Computed values

Cu2HgHfS3Se (Cm) by DFT (PBEsol) => volume of the conventional unit cell (16 atoms) 341.5 Å³
GeInSbTe4 (Cm) by r2SCAN+rVV10 => unit cell volume (28 atoms) 862.6 Å³, volume per atom 30.81 Å³
CdLiRbTe2 (I-4m2) by DFT (PBEsol) => volume of the conventional unit cell (10 atoms) 312.6 Å³
RuNa2Br6 (P2_1/c) by r2SCAN+rVV10 => unit cell volume (18 atoms) 477.5 Å³
zinc disulfate (P-1) by SevenNet-l3i5 (machine-learned potential) => cell volume (20 atoms) 281.9 Å³
PbSe2 (I4/mcm) by vdW-DF3-opt2 => unit cell volume (12 atoms) 323.3 Å³
B1 calcium telluride by PET-MAD-S 1.6 (machine-learned potential) => volume of the conventional unit cell (Z = 4) 260.4 Å³, volume per atom 32.55 Å³
Ba6SSe3Te2 (C2/m) by PET-OMat-S+D3(BJ) (machine-learned potential) => unit-cell volume 904.6 Å³, number of formula units Z 2, volume per atom 37.69 Å³
wurtzite CdTe (P63mc) by TPSS => volume of the conventional unit cell (4 atoms) 144.5 Å³
RuNi (P4/mmm) by r2SCAN meta-GGA => unit-cell volume (2 atoms) 24.10 Å³, volume per atom 12.05 Å³
lead molybdenum sulfide (R-3) by r2SCAN meta-GGA => unit cell volume (hexagonal axes, 45 atoms) 864.0 Å³, volume per atom 19.20 Å³
BaAuSiGe2 (I4mm) by DFT-LDA => cell volume (10 atoms) 207.8 Å³
Cs3Lu2Cl9 (R3m) by DFT (PBE) => unit cell volume (hexagonal axes) 1477 Å³, number of atoms in the cell 42
ZnCdO2 (P-4m2) by r2SCAN meta-GGA => cell volume 55.43 Å³, number of formula units Z 1, volume per atom 13.86 Å³
EuLiOTe (P4/nmm) by r2SCAN meta-GGA => unit cell volume 166.9 Å³, number of formula units Z 2
Rb2Mg2H4ClF (I4/mmm) by DFT-LDA => conventional cell volume (20 atoms) 300.5 Å³